r2SCAN+U run on FeCr2O4 (iron chromite) [I41/amd] finished: S_vib(50 K) = 4.2 J/(mol K), S_vib(100 K) = 20.3 J/(mol K), S_vib(200 K) = 65.1 J/(mol K), S_vib(298 K) = 109.9 J/(mol K), S_vib(600 K) = 212.1 J/(mol K), S_vib(1000 K) = 296.8 J/(mol K) [expt.: FeCr2O4 (chromite, cubic, Fd-3m): standard entropy 34.9 cal/(mol K) (298 K)]